## FeCrTeO6 (space group P42nm), temperature: 300, mass of: Te, mass: 54.0
Boltzmann equation in r2SCAN+U, with Te's mass set to 54 results
remark: without scattering by spins
b-axis lattice thermal conductivity κl at room temperature from Boltzmann transport theory in r2SCAN+U, with one element assigned a different mass: 24.98 W m⁻¹ K⁻¹
r²SCAN+U Boltzmann transport lattice thermal conductivity κ_lat along c at room temperature with one element assigned a different mass: 30.62 W m⁻¹ K⁻¹

## MgMoF6 (space group R-3), neutral Ar(i) defect, 32-atom simulation cell
hybrid DFT (HSE06) results
net μ_spin per cell: 8 μB
largest on-site spin moment: 1.733 μB

## glassy Ge33Sb21Te23Se23
r2SCAN with HSE06's shift results
remark: a learned potential made the glass
index of refraction at 1550 nm: 4.490

## Zr8LiPdAg2 (space group I4/mmm), shear strain of +4.5% between the [100] and [001] directions
PET-OMat-S (machine-learned potential) results
ΔE vs. the undeformed cell: 7.026 meV per atom
σ_shear: 2.391 GPa

## chalcopyrite CuGaS2 (space group I-42d), N on S's site, in the growth that favours it most
r2SCAN with HSE06 band edges results
remark: further charges may be stable
defect formation energy at mid-gap: 1.58 eV

## CrVP2O8F2 (space group P-1), neutral v(O) defect (site 1 of 4), 28-atom simulation cell
DFT-PBEsol results
maximum atomic displacement in the host lattice: 1.047 angstrom

## Ag2Zn2AlGaTe6 (space group P1), at 3 GPa
hybrid DFT (HSE06) results
frequency of the lowest Γ-point optical mode (negative values denote imaginary frequencies): 30.38 cm^-1

## amorphous Ti60Nb26Hf14 oxide
r2SCAN+rVV10 results
remark: a learned potential made the glass; this method failed its lab check; its conductivities tend to be low
AF thermal conductivity at 100 K: 0.442 W m⁻¹ K⁻¹
AF thermal conductivity at 150 K: 0.642 W m⁻¹ K⁻¹
AF thermal conductivity at 200 K: 0.792 W m⁻¹ K⁻¹
AF thermal conductivity at 250 K: 0.900 W m⁻¹ K⁻¹
AF thermal conductivity at 400 K: 1.08 W m⁻¹ K⁻¹
AF thermal conductivity at 500 K: 1.14 W m⁻¹ K⁻¹